Computed values

At the r2SCAN level, KScTe₂ (space group R3̄m, #166) shows a volume of 32.6 Å³ per atom. At the r²SCAN+U level, LiCo2F7 (space group C2/c) shows a volume of 10.8 Å³ per atom.